Calculations on MoRhPt2Al4 [P4mm] with r2SCAN meta-GGA yield a density of 10.16 g/cm^3, a nearest-neighbor distance averaged over all atoms of 2.623 Å, a lattice parameter a of 3.067 Å, a length of lattice vector c of 12.11 Å and a mean Mo-site bond distance (CN = 8) of 2.699 Å.